| compound | symmetry | method | result |
|---|---|---|---|
| PtPd2Cu intermetallic | P4/mmm | HSE | conventional cell volume (4 atoms) 57.08 Å³; volume per atom 14.27 Å³ |
| NaFe11O16 | C2 | r2SCAN+U | conventional cell volume (56 atoms) 613.8 Å³ |
| zirconium germanide ZrGe | Fm-3m | GGA-PBE | conventional cell volume (8 atoms) 165.0 Å³ |
| Au | - | GGA-PBEsol | conventional cell volume 68.01 Å³; number of atoms in the cell 4 |